{"compound": "LaCoGe3", "space_group": "I4mm, no. 107", "method": "r²SCAN0", "volume of the conventional unit cell (10 atoms) [Å³]": 184.0}
{"compound": "Cs2Co2O5", "space_group": "P1, no. 1", "method": "r²SCAN+U", "conventional cell volume [Å³]": 190.7, "number of atoms in the cell": 9}
{"compound": "zinc-blende GaP", "space_group": "F-43m", "method": "RPBE+D3", "cell volume V [Å³]": 168.5, "number of formula units Z": 4}
{"compound": "C14H12F4At2N2", "space_group": "P21/c, no. 14", "method": "rVV10", "unit cell volume (68 atoms) [Å³]": 808.5}
{"compound": "Y3Ga", "space_group": "Cmmm, no. 65", "method": "PET-MAD-S 1.6 (machine-learned potential)", "conventional cell volume (Z = 2) [Å³]": 226.6}
{"compound": "LiAg2Au", "space_group": "Fmmm, no. 69", "method": "MACE-MPA-0 (machine-learned potential)", "cell volume V [Å³]": 275.1, "number of atoms in the cell": 16, "volume per atom [Å³]": 17.19}
{"compound": "C15 HfZn2", "space_group": "Fd-3m", "method": "DFT-PBEsol", "volume of the unit cell [Å³]": 376.8, "number of formula units Z": 8}
{"compound": "TiSnS4", "space_group": "Imma, no. 74", "method": "DFT-PBEsol", "conventional cell volume (Z = 4) [Å³]": 514.1}
{"compound": "ZrTa14Nb", "space_group": "Cmmm", "method": "DFT-r2SCAN", "unit cell volume [Å³]": 585.0, "number of atoms in the cell": 32}
{"compound": "Cu2AsCl", "space_group": "P4mm", "method": "DFT (LDA)", "conventional cell volume [Å³]": 70.38, "number of formula units Z": 1}
{"compound": "zinc-blende SiGe", "space_group": "F-43m", "method": "DFT-r2SCAN", "volume of the unit cell [Å³]": 170.6, "number of formula units Z": 4, "volume per atom [Å³]": 21.32}
{"compound": "Na2ZnSiO4", "space_group": "Pc", "method": "DFT-r2SCAN", "conventional cell volume (Z = 2) [Å³]": 199.5, "volume per atom [Å³]": 12.47}
{"compound": "KAg2Br3", "space_group": "Immm, no. 71", "method": "r²SCAN+rVV10", "unit cell volume [Å³]": 339.7, "number of formula units Z": 2}
{"compound": "Sc3Hf2ZrRu3Ir3", "space_group": "Imm2, no. 44", "method": "MACE-MPA-0 (machine-learned potential)", "unit cell volume [Å³]": 408.4, "number of formula units Z": 2}
{"compound": "CuAu-ordered InGaSb2", "space_group": "P-4m2, no. 115", "method": "DFT-r2SCAN", "conventional cell volume [Å³]": 127.8, "number of formula units Z": 1, "volume per atom [Å³]": 31.96}
{"compound": "Ga2Al2P3Sb", "space_group": "R3m, no. 160", "method": "PET-OMat-S (machine-learned potential)", "cell volume (hexagonal axes, 24 atoms) [Å³]": 551.5}
{"compound": "WMoS4", "space_group": "P-6m2, no. 187", "method": "PBE+D3(BJ)", "cell volume V [Å³]": 104.0, "number of atoms in the cell": 6, "volume per atom [Å³]": 17.34}
{"compound": "BaIn2O4", "space_group": "P21/m, no. 11", "method": "HISS+SOC", "cell volume V [Å³]": 215.5, "number of formula units Z": 2}
{"compound": "RuSi2", "space_group": "Fm-3m, no. 225", "method": "PET-MAD-S 1.6 (machine-learned potential)", "cell volume V (12 atoms) [Å³]": 178.1, "volume per atom [Å³]": 14.84}
{"compound": "CsNaTlSb", "space_group": "R3m, no. 160", "method": "PET-MAD-S 1.6 (machine-learned potential)", "unit cell volume (hexagonal axes) [Å³]": 470.7, "number of formula units Z": 3}
{"compound": "HgBe2S2Se", "space_group": "R3m, no. 160", "method": "DFT-HSE06", "unit cell volume (hexagonal axes, Z = 3) [Å³]": 333.9}
{"compound": "Nb2WTa5", "space_group": "Imm2, no. 44", "method": "DFT-PBEsol", "conventional cell volume (16 atoms) [Å³]": 277.3}
{"compound": "Si3P2", "space_group": "Imma, no. 74", "method": "DFT-r2SCAN", "volume of the unit cell [Å³]": 450.4, "number of atoms in the cell": 20}
{"compound": "Ra3Re2O9", "space_group": "R-3m", "method": "DFT-r2SCAN", "conventional cell volume (hexagonal axes) [Å³]": 622.9, "number of formula units Z": 3}